First-principles data

compound	functional	remark	result
InAs0.75P0.25/In0.8125Ga0.1875As on InAs(001)	HSE06 + SOC	-	electron barrier from the first layer into the second -0.096 eV; hole barrier from the first layer into the second -0.113 eV; computed first layer's gap 0.471 eV; computed second layer's gap 0.262 eV
KNbO$_{3}$/CaHf$_{x}$Ti$_{1-x}$O$_{3}$ (x = 0.5) heterostructure, strained to NdScO$_{3}$ (001)	a dielectric-dependent hybrid + SOC	this method failed a lab check: barrier for electrons	electron barrier from the first layer into the second 1.572 eV
Al$_{x}$Ga$_{1-x}$N (x = 0.25)/In$_{x}$Ga$_{1-x}$N (x = 0.0625) heterostructure, strained to Al$_{0.75}$Ga$_{0.25}$N (0001)	HSE06 + SOC	-	electron barrier from the first layer into the second -0.517 eV; computed first layer's gap 3.836 eV; computed second layer's gap 3.001 eV
In0.25Ga0.75As0.6875Sb0.3125/Al0.5Ga0.5As0.375Sb0.625 on InP(001)	HSE06 + SOC	-	electron barrier from the first layer into the second 0.775 eV; hole barrier from the first layer into the second 0.0182 eV; computed first layer's gap 0.550 eV; computed second layer's gap 1.34 eV
Cd$_{0.875}$Mg$_{0.125}$S$_{0.75}$Te$_{0.25}$/In$_{x}$Ga$_{1-x}$As (x = 0.75) heterostructure, strained to Hg$_{0.3125}$Mg$_{0.6875}$Se (110)	HSE06 + SOC	this method failed a lab check: barrier for electrons	electron barrier from the first layer into the second -0.405 eV
In0.3125Al0.6875P/Zn0.25Mg0.75S0.875Te0.125 on Ge(110)	HSE06 + SOC	this method failed a lab check: barrier for electrons	electron barrier from the first layer into the second 0.224 eV
Al$_{x}$Ga$_{1-x}$Sb (x = 0.8125)/AlAs$_{1-x}$Sb$_{x}$ (x = 0.9375) heterostructure, strained to AlAs$_{0.0625}$Sb$_{0.9375}$ (001)	HSE06 + SOC	-	electron barrier from the first layer into the second -0.010 eV; hole barrier from the first layer into the second 0.125 eV; computed first layer's gap 1.409 eV; computed second layer's gap 1.524 eV
In$_{x}$Ga$_{1-x}$Sb (x = 0.25)/In$_{x}$Ga$_{1-x}$Sb (x = 0.625) heterostructure, strained to In$_{0.125}$Al$_{0.875}$Sb (001)	HSE06 + SOC	-	electron barrier from the first layer into the second -0.0238 eV; hole barrier from the first layer into the second -0.105 eV; computed first layer's gap 0.323 eV; computed second layer's gap 0.194 eV
In0.1875Al0.8125Sb/GaSb on In0.1875Al0.8125Sb(001)	HSE06 + SOC	-	electron barrier from the first layer into the second -0.714 eV; hole barrier from the first layer into the second -0.463 eV; computed first layer's gap 1.482 eV; computed second layer's gap 0.305 eV
Al$_{x}$Ga$_{1-x}$As (x = 0.4375)/Hg$_{0.1875}$Zn$_{0.5}$Mg$_{0.3125}$S heterostructure, strained to GaAs (110)	HSE06 + SOC	this method failed a lab check: barrier for electrons	electron barrier from the first layer into the second -0.628 eV
AlAs/In$_{x}$Ga$_{1-x}$As (x = 0.125) heterostructure, strained to GaP$_{0.5625}$Sb$_{0.4375}$ (001)	HSE06 + SOC	-	electron barrier from the first layer into the second -0.334 eV; hole barrier from the first layer into the second -0.565 eV; computed first layer's gap 1.895 eV; computed second layer's gap 0.996 eV
In$_{0.375}$Al$_{0.0625}$Ga$_{0.5625}$As/GaAs$_{1-x}$Sb$_{x}$ (x = 0.5) heterostructure, strained to InP (001)	HSE06 + SOC	-	electron barrier from the first layer into the second 0.371 eV; hole barrier from the first layer into the second -0.348 eV; computed first layer's gap 0.719 eV; computed second layer's gap 0.741 eV
CdS$_{1-x}$Se$_{x}$ (x = 0.1875)/ZnS$_{1-x}$Te$_{x}$ (x = 0.75) heterostructure, strained to InP (001)	HSE06 + SOC	-	electron barrier from the first layer into the second 1.020 eV; hole barrier from the first layer into the second -1.104 eV; computed first layer's gap 1.905 eV; computed second layer's gap 1.821 eV
LaScO$_{3}$/SrHfO$_{3}$ heterostructure, strained to KNbO$_{3}$ (001)	a dielectric-dependent hybrid + SOC	this method failed a lab check: barrier for electrons	electron barrier from the first layer into the second -0.419 eV
Zn0.6875Mg0.3125S0.4375Se0.5625/Hg0.125Zn0.875S0.3125Se0.6875 on GaAs(001)	HSE06 + SOC	-	electron barrier from the first layer into the second -0.431 eV; hole barrier from the first layer into the second -0.429 eV; computed first layer's gap 2.893 eV; computed second layer's gap 2.033 eV
InAs/In$_{0.5625}$Ga$_{0.4375}$As$_{0.5625}$Sb$_{0.4375}$ heterostructure, strained to InAs (110)	HSE06 + SOC	-	electron barrier from the first layer into the second 0.305 eV; hole barrier from the first layer into the second -0.339 eV; computed first layer's gap 0.300 eV; computed second layer's gap 0.265 eV